InSe(0001) [P-6m2] grown on monoclinic V<sub>2</sub>O<sub>5</sub>(001); r2SCAN+rVV10; work of separation (WoS): 0.24 J m⁻²; shortest distance across the interface: 2.99 angstrom
anosovite-type Ta<sub>3</sub>N<sub>5</sub>(001) grown on orthorhombic Si<sub>2</sub>N<sub>2</sub>O(110); r2SCAN+rVV10; work of separation (WoS): 2.61 J m⁻²; shortest distance across the interface: 1.70 angstrom; interface dipole Δ: -1.36 eV
orthorhombic YF<sub>3</sub>(101) grown on trigonal La<sub>2</sub>O<sub>2</sub>S(0001); r2SCAN+rVV10; work of separation (WoS): 1.35 J m⁻²; shortest distance across the interface: 2.19 angstrom; interface dipole Δ: 1.20 eV
Pnma YScO3(100) on P63/mmc LiO(11-20); r2SCAN+rVV10; work of separation (WoS): 1.60 J m⁻²; shortest distance across the interface: 1.80 angstrom; interface dipole Δ: 0.93 eV
Mo(110) in contact with TiSi(210); r2SCAN+rVV10 (remark: this method failed its lab check); interfacial cleavage energy: 4.50 J m⁻²; adhesion energy W<sub>ad</sub> (capped at twice the metal's surface energy): 4.50 J m⁻²; θ<sub>c</sub>: 70 degrees
cubic Ge(100) grown on cubic RuS<sub>2</sub>(100); r2SCAN+rVV10; work of separation (WoS): 1.55 J m⁻²; shortest distance across the interface: 2.46 angstrom; interface dipole Δ: -0.389 eV
P21/m ZrS3(001) on Fm-3m SnTe(110); r2SCAN+rVV10; work of separation (WoS): 0.29 J m⁻²; shortest distance across the interface: 3.39 angstrom; interface dipole Δ: 0.29 eV
monoclinic SrBi<sub>2</sub>O<sub>4</sub>(100) grown on tetragonal CuGaS<sub>2</sub>(110); r2SCAN+rVV10; work of separation (WoS): 0.443 J m⁻²; shortest distance across the interface: 1.89 angstrom; interface dipole Δ: -2.52 eV